Calculated properties

When LiMgGaAlPbBi (P4/mmm) is calculated with DFT (r2SCAN), the total magnetic moment per formula unit is 0.00 μB.
We ran DFT-PBEsol on Li2MgZn (F-43m) and found that its total magnetic moment per formula unit is 0.00 μB.
When MnVSe3 (P21/m) is calculated with r2SCAN+rVV10, the total magnetic moment per formula unit is 0.00 μB.
We ran DFT (r2SCAN) on NaCl-type MgSe and found that its total magnetic moment per formula unit is 0.00 μB.
We ran HSEsol on Mg2TeS (I-42d) and found that its total magnetic moment per formula unit is 0.00 μB.
We ran DFT-PBE on V3InGa2 (Pbcm) (remark: another spin order may be lower) and found that its total magnetic moment per formula unit is 0.53 μB.
We ran r2SCAN+rVV10 on CdOI2 (Pc) and found that its total magnetic moment per formula unit is 0.00 μB.
We ran r2SCAN+rVV10 on KMg4Bi3 (Cmcm) and found that its total magnetic moment per formula unit is 0.00 μB.
We ran r2SCAN+U on K4Co3F12 (P4/mmm) and found that its total magnetic moment per formula unit is 5.00 μB.
We ran r2SCAN+U on CuNiCoFeO4 (P21/m) and found that its total magnetic moment per formula unit is 2.0 μB.
We ran DFT-PBEsol on RuWCN (Pmm2) and found that its total magnetic moment per formula unit is 0.30 μB.
We ran DFT (r2SCAN) on PtGeS (Pca21) and found that its total magnetic moment per formula unit is 0.00 μB.
We ran r2SCAN+rVV10 on CsFeBr4 (P4/mmm) and found that its total magnetic moment per formula unit is 0.00 μB.
We ran r2SCAN+rVV10 on BaAg4S3 (Cmcm) and found that its total magnetic moment per formula unit is 0.00 μB.
When FeCo3 (P-1) is calculated with DFT (r2SCAN), the total magnetic moment per formula unit is 8.59 μB.
We ran vdW-DF2 on FeBr3 (R-3) (remark: not the ground state) and found that its total magnetic moment per formula unit is 4.95 μB.
When HgI4 (Cmcm) is calculated with r2SCAN+rVV10, the total magnetic moment per formula unit is 0.00 μB.
When HfTiV2O8 (Pm) is calculated with hybrid DFT (HSE06) (remark: another spin order may be lower), the total magnetic moment per formula unit is 2.00 μB.
We ran r2SCAN+rVV10 on RhTe3 (P21/c) and found that its total magnetic moment per formula unit is 0.00 μB.
When MnAg9Au2 (P4/mmm) is calculated with PBEsol+SOC (remark: another spin order may be lower), the total magnetic moment per formula unit is 4.08 μB.
When ErPd2Sn (Fm-3m) is calculated with DFT (r2SCAN) (remark: other calculations of this phase find no net moment), the total magnetic moment per formula unit is 2.97 μB.
We ran DFT (r2SCAN) on TlYb2AsTe4 (Cmm2) and found that its total magnetic moment per formula unit is 0.00 μB.
When BaCaFeNbO6 (F-43m) is calculated with DFT-PBE (remark: doubtful; another spin order may be lower), the total magnetic moment per formula unit is 4.95 μB.
We ran DFT-PBE on NaBF4 (P3121) and found that its total magnetic moment per formula unit is 0.00 μB.
We ran r2SCAN+rVV10 on RbThIr3Ge3 (P4/nmm) and found that its total magnetic moment per formula unit is 0.00 μB.
We ran DFT (r2SCAN) on MgZr4 (I4/m) and found that its total magnetic moment per formula unit is 0.35 μB.
When N-Nb2O5 is calculated with hybrid DFT (HSE06), the total magnetic moment per formula unit is 0.00 μB.
We ran r2SCAN+U on SrCuNiF6 (C2) and found that its total magnetic moment per formula unit is 0.00 μB.
We ran DFT-PBE on spinel CuCr2Se4 and found that its total magnetic moment per formula unit is 5.15 μB.
When RbMnBr3 (Pm-3m) is calculated with DFT (r2SCAN), the total magnetic moment per formula unit is 0.00 μB.
When VSSe (P-6m2) is calculated with DFT-PBE (remark: another spin order may be lower), the total magnetic moment per formula unit is 0.75 μB.
We ran DFT (r2SCAN) on Hg4B6O13 (I-43m) and found that its total magnetic moment per formula unit is 0.00 μB.